DFT results

With r2SCAN+rVV10, harmonic, we obtain for In<sub>4</sub>GeSb<sub>2</sub>Te (space group I-42m) a 1D u<sub>rms</sub>(Te) at 298 K (r2SCAN+rVV10) of 0.1141 Å.